Calculated properties

tetragonal S4 Sc5 Si1 [I4/m, no. 87] | DFT (r2SCAN) | London penetration depth without defects in r2SCAN, with any correction for spin-orbit coupling: 48 nm | coherence length without defects in r2SCAN, with any correction for spin-orbit coupling: 3587 nm | product of λ and the phonons' mean square energy: 249 meV² | logarithmic mean energy of the phonons that couple in r2SCAN, with any correction for spin-orbit coupling: 23.2 meV